First-principles data

Crystal & Symmetry & Method & Result \\
\hline
Pd3Rh2Ti3 & P-62m & r²SCAN & EFG V_zz (Pd) -3.83 ×10²¹ V/m²; Pd quadrupolar asymmetry parameter η_Q 0.08; absolute value of eQV_zz/h at the palladium nucleus 61.1 MHz; max. NQR freq. (Pd) 18.3 MHz \\
RhGd6Cl10 & P-1 & r²SCAN+rVV10 & EFG V_zz (Rh) 17.8 ×10²¹ V/m²; Rh quadrupolar asymmetry parameter η_Q 0.56 \\